| Compound | Symmetry | Theory | Width of the transparency window above the lowest plasmon [eV] | Width of the spectral range with hyperbolic behavior [eV] | CIELAB chroma | Lightness index L* | a* value | b* (yellowness/blueness) |
|---|---|---|---|---|---|---|---|---|
| NaCl-type ScAs | - | r2SCAN | 0.00 | 0.00 | 1 | 71 | 0.00 | 1 |
| Nd2BiHfO4 | P4/mmm, No. 123 | r2SCAN | 1.01 | 1.69 | 35 | 45 | 35 | -3 |
| BaVO3 | Pm-3m | r2SCAN | 1.11 | 0.00 | 13 | 52 | -4 | -12 |